| formula | symmetry | functional | result |
|---|---|---|---|
| C13H11N3OS | P-1, no. 2 | r2SCAN+SOC | SOC-induced valence-band spin splitting 0.00 meV; valence-band spin-splitting coefficient α 0.00 eV Å; conduction-electron spin splitting 0.00 meV; spin-splitting coefficient α_CB 0.00 eV Å |
| Cs2LiNbS4 | P-1 | r2SCAN+SOC | SOC-induced valence-band spin splitting 0.00 meV; valence-band spin-splitting coefficient α 0.00 eV Å; conduction-electron spin splitting 0.00 meV; spin-splitting coefficient α_CB 0.00 eV Å |
| Ag3Ge5P6 | I-43m, no. 217 | r2SCAN+SOC | SOC-induced valence-band spin splitting 0.00 meV; conduction-electron spin splitting 0.00 meV |
| TiHfBa2N4 | P4mm, no. 99 | r2SCAN+SOC | SOC-induced valence-band spin splitting 0.00 meV; conduction-electron spin splitting 0.00 meV; spin-splitting coefficient α_CB 0.05 eV Å |
| Sr2YTaO6 | Fm-3m | r2SCAN+SOC | SOC-induced valence-band spin splitting 0.00 meV; valence-band spin-splitting coefficient α 0.00 eV Å; conduction-band spin-orbit splitting Δ_SO 0.26 eV; conduction-electron spin splitting 0.00 meV; spin-splitting coefficient α_CB 0.00 eV Å |
| perovskite TaKO3 | - | r2SCAN+SOC | SOC-induced valence-band spin splitting 0.00 meV; valence-band spin-splitting coefficient α 0.00 eV Å; conduction-band spin-orbit splitting Δ_SO 0.44 eV; conduction-electron spin splitting 0.00 meV; spin-splitting coefficient α_CB 0.00 eV Å |
| C12H16B2Mg | P21/c, no. 14 | r2SCAN+SOC | SOC-induced valence-band spin splitting 0.00 meV; valence-band spin-splitting coefficient α 0.00 eV Å; conduction-electron spin splitting 0.00 meV; spin-splitting coefficient α_CB 0.00 eV Å |
| C24H18N6O2 | P-1, no. 2 | r2SCAN+SOC | SOC-induced valence-band spin splitting 0.00 meV; valence-band spin-splitting coefficient α 0.00 eV Å; conduction-electron spin splitting 0.00 meV; spin-splitting coefficient α_CB 0.00 eV Å |
| TiZrO4 | I41/a, no. 88 | r2SCAN+SOC | SOC-induced valence-band spin splitting 0.00 meV; valence-band spin-splitting coefficient α 0.00 eV Å; conduction-electron spin splitting 0.00 meV; spin-splitting coefficient α_CB 0.00 eV Å |
| Hf2(AsO4)2(SO4) | Cc | r2SCAN+SOC | SOC-induced valence-band spin splitting 0.00 meV; conduction-electron spin splitting 0.00 meV |
| Ac(SeO4)Cl | C2/m | r2SCAN+SOC | SOC-induced valence-band spin splitting 0.00 meV; valence-band spin-splitting coefficient α 0.00 eV Å; conduction-electron spin splitting 0.00 meV; spin-splitting coefficient α_CB 0.00 eV Å |
| K3Tl4InBr8 | R-3m | r2SCAN+SOC | SOC-induced valence-band spin splitting 0.00 meV; valence-band spin-splitting coefficient α 0.00 eV Å; conduction-electron spin splitting 0.00 meV; spin-splitting coefficient α_CB 0.00 eV Å |
| CsPF6 | R-3m, no. 166 | r2SCAN+SOC | SOC-induced valence-band spin splitting 0.00 meV; valence-band spin-splitting coefficient α 0.00 eV Å; conduction-electron spin splitting 0.00 meV; spin-splitting coefficient α_CB 0.00 eV Å |
| Sn2Se3S | Pmn21, no. 31 | r2SCAN+SOC | SOC-induced valence-band spin splitting 1 meV; conduction-electron spin splitting 9 meV; spin-splitting coefficient α_CB 0.26 eV Å |
| Na2BrO6Cl | P21, no. 4 | r2SCAN+SOC | SOC-induced valence-band spin splitting 1 meV; conduction-electron spin splitting 74 meV |
| alpha-MgH2 | P42/mnm, no. 136 | r2SCAN+SOC | SOC-induced valence-band spin splitting 0.00 meV; valence-band spin-splitting coefficient α 0.00 eV Å; conduction-electron spin splitting 0.00 meV; spin-splitting coefficient α_CB 0.00 eV Å |
| olivine-type SnMg2S4 | - | r2SCAN+SOC | SOC-induced valence-band spin splitting 0.00 meV; valence-band spin-splitting coefficient α 0.00 eV Å; conduction-electron spin splitting 0.00 meV; spin-splitting coefficient α_CB 0.00 eV Å |
| RbTaMoO6 | Imma | r2SCAN+SOC | SOC-induced valence-band spin splitting 0.00 meV; valence-band spin-splitting coefficient α 0.00 eV Å; conduction-electron spin splitting 0.00 meV; spin-splitting coefficient α_CB 0.00 eV Å |
| ScRbGeBr6 | P312, no. 149 | r2SCAN+SOC | SOC-induced valence-band spin splitting 92 meV; conduction-electron spin splitting 7 meV |
| Janus SnSeS | P3m1 | r2SCAN+SOC | SOC-induced valence-band spin splitting 0.00 meV; conduction-electron spin splitting 5 meV |
| Sb2TeS5 | Cmcm, no. 63 | r2SCAN+SOC | SOC-induced valence-band spin splitting 0.00 meV; valence-band spin-splitting coefficient α 0.00 eV Å; conduction-electron spin splitting 0.00 meV; spin-splitting coefficient α_CB 0.00 eV Å |
| ZrAlSbO6 | P42nm, no. 102 | r2SCAN+SOC | SOC-induced valence-band spin splitting 0.00 meV; conduction-electron spin splitting 0.00 meV |
| K2GaF5 | C2/m | r2SCAN+SOC | SOC-induced valence-band spin splitting 0.00 meV; valence-band spin-splitting coefficient α 0.00 eV Å; conduction-electron spin splitting 0.00 meV; spin-splitting coefficient α_CB 0.00 eV Å |
| BaSrSn | Pnma | r2SCAN+SOC | SOC-induced valence-band spin splitting 0.00 meV; valence-band spin-splitting coefficient α 0.00 eV Å; conduction-electron spin splitting 0.00 meV; spin-splitting coefficient α_CB 0.00 eV Å |
| PtCuBiSe3 | P212121, no. 19 | r2SCAN+SOC | SOC-induced valence-band spin splitting 6 meV; valence-band spin-splitting coefficient α 0.20 eV Å; conduction-electron spin splitting 260 meV; spin-splitting coefficient α_CB 1.7 eV Å |
| YLaCl6 | R-3, no. 148 | r2SCAN+SOC | SOC-induced valence-band spin splitting 0.00 meV; valence-band spin-splitting coefficient α 0.00 eV Å; conduction-electron spin splitting 0.00 meV; spin-splitting coefficient α_CB 0.00 eV Å |
| Ba5CaTe6 | C2/m | r2SCAN+SOC | SOC-induced valence-band spin splitting 0.00 meV; valence-band spin-splitting coefficient α 0.00 eV Å; conduction-electron spin splitting 0.00 meV; spin-splitting coefficient α_CB 0.00 eV Å |
| GaLiNa2P2 | Ibam, no. 72 | r2SCAN+SOC | SOC-induced valence-band spin splitting 0.00 meV; valence-band spin-splitting coefficient α 0.00 eV Å; conduction-electron spin splitting 0.00 meV; spin-splitting coefficient α_CB 0.00 eV Å |
| NaMg2IO6 | Pnnm | r2SCAN+SOC | SOC-induced valence-band spin splitting 0.00 meV; valence-band spin-splitting coefficient α 0.00 eV Å; conduction-electron spin splitting 0.00 meV; spin-splitting coefficient α_CB 0.00 eV Å |
| NbBaKS4 | Pnma, no. 62 | r2SCAN+SOC | SOC-induced valence-band spin splitting 0.00 meV; valence-band spin-splitting coefficient α 0.00 eV Å; conduction-electron spin splitting 0.00 meV; spin-splitting coefficient α_CB 0.00 eV Å |
| Li2CsP | R-3m, no. 166 | r2SCAN+SOC | SOC-induced valence-band spin splitting 0.00 meV; valence-band spin-splitting coefficient α 0.00 eV Å; conduction-electron spin splitting 0.00 meV; spin-splitting coefficient α_CB 0.00 eV Å |
| C11H13BrN2O2 | P21, no. 4 | r2SCAN+SOC | SOC-induced valence-band spin splitting 0.00 meV; conduction-electron spin splitting 0.00 meV |